| crystal | symmetry | theory | remark | result |
|---|---|---|---|---|
| PbBrF | P4/nmm | revPBE | it relaxed far from the starting structure; from a calculation that gave no moduli | elastic constant C11 41.3 GPa; elastic constant C12 12.9 GPa; elastic constant C13 0.3 GPa; elastic constant C33 0.5 GPa; elastic constant C44 0.1 GPa; elastic constant C66 14.0 GPa |
| TiTaNiGe5 | P4/mmm | SevenNet-0 (machine-learned potential) | doubtful: the cell is unstable against strain in DFT | elastic constant C11 137.9 GPa; elastic constant C12 166.3 GPa; elastic constant C13 94.89 GPa; elastic constant C33 160.4 GPa; elastic constant C44 -75.25 GPa |